{"compound": "CoCrF7", "space_group": "C2/m", "method": "the RPA on the spins' coupling (on r²SCAN+U's orbitals)", "energy of antiparallel relative to parallel spins in the random phase approximation [meV per magnetic atom]": -39}